Formula  Symmetry  Method  Remark  Result
monoclinic In6AsP2Sb3  C2/m  r2SCAN+SOC  -  volume of the unit cell 594.1 Å³; number of atoms in the cell 24
Ni6Nb7 μ phase  -  RPBE  -  unit-cell volume (hexagonal axes) 578.3 Å³; number of atoms in the cell 39
orthorhombic NaFePO4F  Pbcn  r2SCAN+U  -  cell volume V (64 atoms) 818.6 Å³; volume per atom 12.79 Å³
monoclinic Si7C6Ge  Cm  DFT (r2SCAN)  -  unit-cell volume 338.6 Å³; number of formula units Z 2
orthorhombic dimolybdenum carbide (Mo2C)  Pnma  DFT (r2SCAN)  -  unit cell volume 149.3 Å³; number of atoms in the cell 12; volume per atom 12.44 Å³
triclinic CuSi23O48  P1  r2SCAN0  -  unit-cell volume 1686 Å³; number of atoms in the cell 72
monoclinic magnesium tetraphosphide (MgP4)  P2_1/c  DFT (PBEsol)  -  cell volume 193.2 Å³; number of atoms in the cell 10
Fe11Co12B6  Fm-3m  DFT (r2SCAN)  -  cell volume 1160 Å³; number of formula units Z 4
orthorhombic Cd2MgSSe2  Immm  DFT-LDA  -  conventional cell volume (Z = 2) 244.8 Å³
wurtzite silicon carbide  -  non-SCC DFTB (tight binding)  -  unit-cell volume 42.23 Å³; number of formula units Z 2
orthorhombic Co2Ir3  Cmmm  DFT (r2SCAN)  doubtful  cell volume V 129.9 Å³; number of atoms in the cell 10; volume per atom 12.99 Å³
primitive tetragonal Rh4LuB4  -  DFT (PBE)  -  volume of the conventional unit cell (Z = 2) 209.2 Å³
rhombohedral HgCdSe2  R-3m  PET-OMAD-S (machine-learned potential)  -  unit-cell volume (hexagonal axes) 271.0 Å³; number of formula units Z 3
monoclinic Nb2ScO6  P2_1  MACE-MPA-0 (machine-learned potential)  -  conventional cell volume (Z = 2) 222.6 Å³; volume per atom 12.37 Å³
WOsSiB  Cmcm  DFT (r2SCAN)  -  cell volume 190.2 Å³; number of atoms in the cell 16
rhombohedral zinc oxide (ZnO)  R3m  hybrid DFT (HSE06)  -  unit-cell volume (hexagonal axes, Z = 9) 214.9 Å³
ZrTiNb2Si8  C222  PET-OMat-S (machine-learned potential)  -  cell volume (24 atoms) 361.4 Å³
trigonal Zr2NaCl6  P-31m  DFT (r2SCAN)  -  volume of the unit cell 223.1 Å³; number of formula units Z 1
tetragonal Ga2RbKTe4  I422  rSCAN  -  unit-cell volume (16 atoms) 536.6 Å³
C6H8Al2O4  P-1  PET-OMat-S+D3(BJ) (machine-learned potential)  -  cell volume 189.5 Å³; number of formula units Z 1; volume per atom 9.473 Å³
monoclinic Si5C  Cm  N12  -  volume of the unit cell 191.3 Å³; number of atoms in the cell 12
1:2 ordered perovskite barium calcium tantalate  -  DFT (r2SCAN)  -  unit cell volume 220.6 Å³; number of formula units Z 1; volume per atom 14.71 Å³
ZrSiO4  P4/mmm  DFT (PBE)  -  volume of the unit cell 59.11 Å³; number of atoms in the cell 6
rhombohedral Zn2Cu3S5  R3m  DFT (r2SCAN)  -  unit cell volume (hexagonal axes, 30 atoms) 543.9 Å³